DFT results

HfSe3 [P21/m] | vdW-DF-cx | unit cell volume: 182.6 Å³ | number of formula units Z: 2 | volume per atom: 22.82 Å³
BiThI [P4/nmm] | r2SCAN+rVV10 | cell volume V (Z = 2): 198.3 Å³
K2MgTe2 [Ibam] | DFT-r2SCAN | unit cell volume (20 atoms): 757.0 Å³ | volume per atom: 37.85 Å³
B2N3Sc [C2/m] | rev-vdW-DF2 | unit cell volume: 260.1 Å³ | number of atoms in the cell: 24
AlBNa2S4 [I-4] | r2SCAN+rVV10 | unit cell volume: 307.4 Å³ | number of formula units Z: 2 | volume per atom: 19.21 Å³
face-centered cubic Pd | DFT-r2SCAN | unit cell volume: 60.27 Å³ | number of atoms in the cell: 4
CaMoO6Sr2 [Fm-3m] | DFT-r2SCAN | conventional cell volume: 563.0 Å³ | number of formula units Z: 4 | volume per atom: 14.07 Å³
K2WO2F4 [C2/m] | r2SCAN+D3(BJ) | conventional cell volume (18 atoms): 265.8 Å³
Se4SiZn2 [I-42m] | r2SCAN+rVV10 | cell volume V (14 atoms): 328.9 Å³
β-NaFeO2-type GeN2Zn | DFT-PBEsol | unit cell volume: 182.2 Å³ | number of formula units Z: 4 | volume per atom: 11.38 Å³
Bi12O20Ti [I23] | optB88-vdW | unit cell volume (Z = 2): 1076 Å³
Ca6Li2Mg3S12Zr [C2/m] | DFT-r2SCAN | unit-cell volume (Z = 2): 976.8 Å³ | volume per atom: 20.35 Å³
AlCuSSe [I212121] | DFT-r2SCAN | cell volume: 318.7 Å³ | number of atoms in the cell: 16
Co6NiP4 [P-6m2] | DFT-r2SCAN | unit cell volume (11 atoms): 118.1 Å³
ordered Cd0.25Zn0.5Hg0.25Se0.25Te0.75 [Cm] | r2SCAN+D3(BJ) | cell volume V (16 atoms): 475.4 Å³
Cu2FePt [P4/mmm] | BEEF-vdW | unit cell volume: 53.59 Å³ | number of atoms in the cell: 4
HfTi3 [Cmcm] | DFT-PBEsol | volume of the unit cell: 286.1 Å³ | number of formula units Z: 4 | volume per atom: 17.88 Å³
CsLi2F3 [I4/mmm] | mBEEF | volume of the unit cell (Z = 2): 164.0 Å³
AsFeNi [P-62m] | DFT-PBEsol (remark: not the ground state) | conventional cell volume: 106.9 Å³ | number of atoms in the cell: 9 | volume per atom: 11.88 Å³
stangersite (GeS3Sn) [P21/c] | DFT-PBE | unit cell volume (Z = 4): 566.8 Å³ | volume per atom: 28.34 Å³
Hf6PtAl2 [P-62m] | r2SCAN+SOC | unit cell volume: 180.7 Å³ | number of atoms in the cell: 9
S2SeTeV2 [P3m1] | PBE+D3(BJ) | volume of the unit cell: 114.6 Å³ | number of formula units Z: 1
Ag2Au4Y [I4/mmm] | DFT-HSE06 | conventional cell volume: 273.6 Å³ | number of atoms in the cell: 14
Mg3SSe2 [P3m1] | DFT (LDA) (remark: doubtful: the cell isn't fully relaxed) | unit-cell volume: 148.1 Å³ | number of atoms in the cell: 6 | volume per atom: 24.69 Å³
Nb2Ta3 [R-3m] | HISS | unit-cell volume (hexagonal axes): 270.0 Å³ | number of formula units Z: 3
dhcp La [P63/mmc] | PBE+D3 | cell volume (4 atoms): 137.2 Å³
GaIrSrTi [F-43m] | DFT-r2SCAN | unit cell volume: 288.9 Å³ | number of formula units Z: 4
4H-Ag [P63/mmc] | DFT-r2SCAN | unit cell volume: 69.24 Å³ | number of atoms in the cell: 4
ClF6H2K [C2/m] | DFT-HSE06 | conventional cell volume: 363.2 Å³ | number of formula units Z: 2 | volume per atom: 18.16 Å³
ordered Mg0.5Hg0.5F2 [P21/c] | DFT-r2SCAN | conventional cell volume (12 atoms): 150.2 Å³
In3Se6Sn [P21/m] | r2SCAN+rVV10 | cell volume V: 511.0 Å³ | number of atoms in the cell: 20
KSbSn [P63mc] | DFT-r2SCAN | conventional cell volume (6 atoms): 220.7 Å³ | volume per atom: 36.79 Å³